Calculated properties

| Compound | Space group | Theory | Remark | Result |
|---|---|---|---|---|
| rhombohedral Ga7P5Sb2 | R3m | r2SCAN+D3(BJ) | doubtful: it includes the strain energy of another functional's geometry | heat of formation -0.35 eV atom⁻¹ |
| tetragonal ordered ZnGe0.5Si0.5As2 | I-4 | r2SCAN | - | 11 component of the elastic stiffness tensor in Voigt notation 116 GPa; 12 component of the elastic stiffness tensor in Voigt notation 50.6 GPa; 13 component of the elastic stiffness tensor in Voigt notation 52.9 GPa; 33 component of the elastic stiffness tensor in Voigt notation 114 GPa; 44 component of the elastic stiffness tensor in Voigt notation 60.0 GPa; 66 component of the elastic stiffness tensor in Voigt notation 58.2 GPa |
| monoclinic TaNi2Se6 | C2/m | r2SCAN+rVV10 | - | Ni local moment 0.34 μ_B; Ta local moment 0.13 μ_B |
| triclinic SiOCl2 | P-1 | r2SCAN+rVV10 | - | nearest-neighbour Si–O distance 1.60 Å; nearest-neighbour Si–Cl distance 2.01 Å |
| monoclinic WAl31Bi16P16 | C2 | r2SCANh | - | computed band-gap energy 0.73 eV |
| tetragonal Ca3Zn2 | P42/mnm | r2SCAN | - | resistivity–mean free path product along the worst axis 41.7 ×10⁻¹⁶ Ω m² |
| tetragonal BaSr2 | I4/mmm | r2SCAN | - | volume 60.1 Å³ per atom |
| trigonal Zr3RuZn2 | P-3m1 | r2SCAN | - | Zr 4d partial density of states at the Fermi level per eV per Zr atom 0.54; Ru 4d partial density of states at the Fermi level per eV per Ru atom 0.17; Zn 3d partial density of states at the Fermi level per eV per Zn atom 0.009 |
| tetragonal Nb4MoMn | P4/mmm | r2SCAN | - | heat of formation -0.01 eV atom⁻¹ |
| orthorhombic Ti3Pt2Zn2 | Cmmm | r2SCAN | - | total magnetic moment per atom 0.00 μB/atom |
| Hg0.625Zn0.375Se/MgSe0.625Te0.375 on GaSb(001) | - | HSE06 + spin-orbit coupling | - | conduction band offset ΔEc (positive if lower in Hg0.625Zn0.375Se) 1.926 eV; valence band offset ΔEv (positive if lower in MgSe0.625Te0.375) 0.479 eV; computed Eg(Hg0.625Zn0.375Se) 0.419 eV; computed Eg(MgSe0.625Te0.375) 2.824 eV |
| La5Rh2Ge5 | C2/m | r2SCAN | - | nearest-neighbour Rh–Ge distance 2.52 Å; shortest Ge–Ge distance 2.68 Å; nearest-neighbour La–Rh distance 2.98 Å; nearest-neighbour La–Ge distance 3.10 Å |